Computed values

Compound & Symmetry & Case & Functional & Remark & Result \\
\hline
monoclinic hafnium(IV) oxide & P2$_1$/c & $\mathrm{Ba_{Hf}}$–$\mathrm{F_{i}}$ pair & hybrid DFT (HSE06) & Ba_Hf–F_i can rearrange into a lower defect; the host may rearrange around Ba_Hf(+1); a lower state of Ba_Hf(+1) may be missing; F_i(+1) can rearrange into a lower defect; F_i can rearrange into a lower defect & complex binding energy (Fermi level at the host's own trapped hole's level, energy released on pairing) 0.46 eV \\
wurtzite GaN & P63mc & Fe on Ga's site next to interstitial F & hybrid DFT (HSE06) & Fe_Ga–F_i(+1) can rearrange into a lower defect; Fe_Ga–F_i can rearrange into a lower defect; F_i can rearrange into a lower defect & complex binding energy (Fermi level at the valence band maximum, energy released on pairing) -0.14 eV \\